CdPbAs2 (cadmium lead arsenide) (P-4m2) by DFT-LDA → bulk modulus 55 GPa
Ba3LaO4 (barium lanthanum oxide) (I4/mmm) by r²SCAN → bulk modulus 86 GPa